{"formula": "In4ZnON4", "sg": "R3m", "xc": "HSE06", "calculated E_gap [eV]": 0.49}
{"formula": "CaIrGa2Al2", "sg": "Pmma", "xc": "r2SCAN", "electric field gradient Vzz at Ca [×10²¹ V/m²]": -2.50, "calcium electric field gradient (EFG) asymmetry parameter": 0.77, "Ca quadrupolar coupling magnitude [MHz]": 2.47, "position of the highest-frequency peak in the calcium NQR spectrum [MHz]": 0.496, "electric field gradient Vzz at Ga [×10²¹ V/m²]": 4.34, "gallium electric field gradient (EFG) asymmetry parameter": 0.53}
{"formula": "Tl3LaPu2S6 (thallium lanthanum plutonium sulfide)", "sg": "C2/m", "xc": "r2SCAN+rVV10", "electric field gradient Vzz at La [×10²¹ V/m²]": 6.86, "lanthanum electric field gradient (EFG) asymmetry parameter": 0.17, "La quadrupolar coupling magnitude [MHz]": 34.2, "position of the highest-frequency peak in the lanthanum NQR spectrum [MHz]": 7.30}
{"formula": "ZrTe2S", "sg": "P2_1/m", "xc": "HSE06", "calculated E_gap [eV]": 0.00}
{"formula": "intermetallic Rb3Ag", "sg": "P-3", "xc": "r2SCAN", "crystallographic density Dx [g cm⁻³]": 2.11, "cohesive energy [eV atom⁻¹]": 1.25}
{"formula": "Hf2ON2", "sg": "P1", "case": "niobium substitutional on hafnium (Nb_Hf), on the 1a site, fractional coordinates 0.51, 0.0, 0.49", "xc": "r2SCAN with HSE06 band edges", "N_unpaired (q = +1)": 0.00, "N_unpaired (q = 0)": 1, "N_unpaired (q = -1)": 0.00}
{"formula": "Co2Ta9S6", "sg": "P-62m", "case": "dilute N solute on S's site", "xc": "r2SCAN", "remark": "with a chemical potential of -2.12 eV for the replaced atom", "solution enthalpy referenced to the pure solute element [eV]": -1.65}
{"formula": "C10H2I2O2S2", "sg": "P21/c", "xc": "HSE06", "calculated E_gap [eV]": 1.65}
{"formula": "P3121 Se(10-10) on C2/m MnPS3(001)", "xc": "r2SCAN+rVV10", "work of separation [J m-2]": 0.209, "minimum atom–atom distance between film and substrate [Å]": 3.37, "potential step due to the interface dipole [eV]": 0.0909}
{"formula": "intermetallic VMnGa5(110) surface", "sg": "Cmmm", "xc": "RPBE", "H adsorption energy (RPBE) [eV]": -0.273}
{"formula": "strontium tellurite", "sg": "C2", "xc": "HSE06", "calculated direct gap Eg^dir [eV]": 4.74, "calculated band gap with SOC [eV]": 4.70, "calculated smallest direct gap including spin–orbit coupling (SOC) [eV]": 4.73}
{"formula": "Y5Ga2Te (yttrium gallium telluride)", "sg": "I4/mcm", "xc": "r2SCAN", "net magnetization [μ_B/atom]": 0.38}
{"formula": "nitrogen(III) fluoride(321) surface", "sg": "I-43m", "xc": "r2SCAN+rVV10", "specific surface energy [J m-2]": 0.07}
{"formula": "Mo2C8O2NCl4", "sg": "Amm2", "xc": "PBEsol", "formation energy from the elements [eV atom⁻¹]": -0.62}
{"formula": "tin(IV) sulfide", "sg": "P2_1", "xc": "HSE06", "mean atomic volume [A^3/atom]": 30.8}
{"formula": "Li5Ni3Ti2O10 (lithium nickel titanium oxide)", "sg": "P-1", "xc": "r2SCAN+U", "distance between the nearest titanium and oxygen atoms [Å]": 1.86, "distance between the nearest nickel and oxygen atoms [Å]": 1.91, "distance between the nearest lithium and oxygen atoms [Å]": 2.02}
{"formula": "intermetallic LiBa2Pb6", "sg": "Fm-3m", "xc": "r2SCAN", "reflectance at 450 nm [%]": 67, "reflectance at 550 nm [%]": 67, "reflectance at 633 nm [%]": 65, "reflectance at 650 nm [%]": 65}
{"formula": "K5PtAuO2 (potassium platinum gold oxide)", "sg": "P4/mmm", "xc": "HSE06", "calculated direct gap Eg^dir [eV]": 0.81, "calculated band gap with SOC [eV]": 0.51, "calculated smallest direct gap including spin–orbit coupling (SOC) [eV]": 0.54}
{"formula": "Sr2Pt3AuAs4", "sg": "P-4m2", "xc": "r2SCAN", "average QTAIM atomic volume of Sr [Å³]": 18.0, "average QTAIM atomic volume of Pt [Å³]": 23.1, "average QTAIM atomic volume of Au [Å³]": 22.2, "average QTAIM atomic volume of As [Å³]": 19.2}
{"formula": "intermetallic Ca2AuGa", "sg": "Amm2", "xc": "r2SCAN", "σ_abs/V for a small spherical nanoparticle in water at λ = 400–700 nm [μm²/μm³]": 39, "σ_abs/V for a small spherical nanoparticle in water at λ = 700–1350 nm [μm²/μm³]": 6.0}
{"formula": "intermetallic Pd5Cu2Au5", "sg": "C2/m", "xc": "r2SCAN", "real dielectric function ε1(633 nm)": -7.7, "imaginary part of the dielectric constant at a wavelength of 633 nm": 16}
{"formula": "MnPO5H", "sg": "P-1", "xc": "r2SCAN+U", "Curie temperature (Tc) [K]": 28, "magnetic ordering temperature in the mean-field approximation [K]": 38, "Curie-Weiss temperature θCW [K]": 38, "magnon bandwidth [meV]": 14, "spin-wave stiffness [meV Å²]": 26, "exchange stiffness [pJ/m]": 0.38}
{"formula": "intermetallic Na2Sr2Zn", "sg": "I4/mmm", "xc": "r2SCAN", "hyperbolic window width [eV]": 0.00, "mean imaginary part of the interband dielectric function from 800 to 2500 nm": 33}
{"formula": "SrRu2Ge2 (strontium ruthenium germanide)", "sg": "I4/mmm", "case": "neutral vacancy on the ruthenium sublattice (V_Ru), ruthenium chemical potential at its upper limit", "xc": "r2SCAN", "energy of formation [eV]": 1.30}
{"formula": "SrPd2InSn", "sg": "P4/nmm", "xc": "r2SCAN", "Sn 5s orbital occupancy per atom": 1.5, "occupied Sn 5s band centre relative to EF [eV]": -7.63, "Sn 5p orbital occupancy per atom": 3.0, "occupied Sn 5p band centre relative to EF [eV]": -2.75}
{"formula": "La2FeAlO6 (lanthanum iron aluminum oxide)", "sg": "I4/m", "case": "(001) biaxial strain, ε∥ = +3%, ε⊥ = 0", "xc": "optB86b-vdW+SOC", "remark": "not the ground state", "largest atomic spin magnetic moment [μB]": 3.952, "maximum absolute site-resolved orbital moment m_orb [μB]": 0.022}
{"formula": "Zr2CBi2", "sg": "P-3m1", "xc": "r2SCAN", "net magnetization [μ_B/atom]": 0.00}
{"formula": "HZO", "sg": "P-1", "case": "hafnium interstitial (Hf_i)", "xc": "r2SCAN with HSE06 band edges", "remark": "further charges may be stable", "ZPL (h⁺ capture at q = +3) [eV]": 3.03, "relaxation energy for hole capture in charge state +3 [eV]": 0.83, "emission peak energy for radiative hole capture in charge state +3 [eV]": 2.19, "PL FWHM (300 K, hole capture, initial charge +3) [eV]": 0.59}
{"formula": "hexagonal Laves phase Os2Gd", "case": "Mössbauer signal from 155Gd nuclei", "xc": "r2SCAN", "Gd IS (vs. SmPd3 source) [mm/s]": 0.23, "Mössbauer quadrupole coupling of gadolinium [mm/s]": -0.82, "electric field gradient Vzz at Gd [×10²¹ V/m²]": -1.86, "gadolinium electric field gradient (EFG) asymmetry parameter": 0.00}
{"formula": "Na4BaP2 (sodium barium phosphide)", "sg": "R-3m", "xc": "r2SCAN+rVV10", "hull distance [meV atom⁻¹]": 19, "cohesive energy [eV atom⁻¹]": 2.65, "crystallographic density Dx [g cm⁻³]": 2.77}
{"formula": "Ti3Pd4P4 (titanium palladium phosphide)", "sg": "Pm", "xc": "r2SCAN", "average QTAIM atomic volume of Ti [Å³]": 9.9, "average QTAIM atomic volume of Pd [Å³]": 16.8, "average QTAIM atomic volume of P [Å³]": 17.9}
{"formula": "intermetallic YRhAgIn", "sg": "F-43m", "xc": "r2SCAN", "bare Drude plasma energy [eV]": 5.33, "lowest-energy plasmon [eV]": 12.02, "LSPR quality factor −ε′/ε″ (λ = 633 nm)": 0.33, "solar absorptance αs (opaque) [%]": 39, "light transmittance τv of a 10 nm layer [%]": 39, "mean imaginary part of the interband dielectric function from 800 to 2500 nm": 31}